1. HfTi2TaSi8 (Pm): DFT (PBEsol) volume of the unit cell (12 atoms) 175.2 Å³
2. zirconium titanium vanadium silicide (ZrTiVSi6) (Cm): DFT (PBEsol) volume of the unit cell 255.9 Å³, number of formula units Z 2
3. Mn5Co3Pt2 (P4/mmm): DFT (PBE) volume of the unit cell 129.7 Å³, number of formula units Z 1
4. strontium copper oxide (Sr2CuO4) (I4/mmm): TM volume of the unit cell (Z = 2) 183.5 Å³, volume per atom 13.11 Å³
5. ordered Ga0.5Al0.5Sb (R3m): DFT (PBE) volume of the unit cell (hexagonal axes) 360.9 Å³, number of atoms in the cell 12, volume per atom 30.08 Å³
6. tin sulfide (Sn3S5) (P21/m): r²SCAN+rVV10 volume of the unit cell (64 atoms) 1528 Å³
7. ordered Rb0.5K0.5InSe2 (P4/mcc): r²SCAN+rVV10 volume of the unit cell 461.3 Å³, number of atoms in the cell 16
8. AsGaGeSe (P-3m1): r²SCAN+rVV10 volume of the unit cell 195.7 Å³, number of atoms in the cell 8
9. Lu-Ag compound LuAg2 (I4/mmm): PET-OMat (a learned potential that was trained on PBE), at its own relaxed structure and not DFT's volume of the unit cell 122.9 Å³, number of atoms in the cell 6, volume per atom 20.49 Å³
10. KSrZrNbO6 (P4/nmm): PET-MAD-S 1.6 (machine-learned potential) volume of the unit cell (Z = 2) 271.6 Å³
11. Pt-Sn compound Pt2Sn3 (P63/mmc): DFT (PBE) volume of the unit cell 223.4 Å³, number of formula units Z 2
12. CsW2O6 (Fd-3m): r2SCAN meta-GGA volume of the unit cell (Z = 8) 1103 Å³, volume per atom 15.32 Å³
13. iron nickel silicide (Fe3NiSi) (C2/m): r2SCAN meta-GGA volume of the unit cell (Z = 4) 225.2 Å³
14. tungsten chromium silicide (W2Cr3Si) (Amm2): DFT (PBEsol) volume of the unit cell (Z = 2) 154.0 Å³
15. Cu2S2Se2SiZn (C2): r2SCAN meta-GGA volume of the unit cell 310.9 Å³, number of formula units Z 2
16. ordered Zr0.5Ti0.5TaSi (Cm): r²SCAN+SOC volume of the unit cell (12 atoms) 199.1 Å³